| Crystal | Symmetry | Method | Unit cell volume (16 atoms) [Å³] |
|---|---|---|---|
| ScRhNiCu | F$\bar{4}$3m | LAK | 233.4 |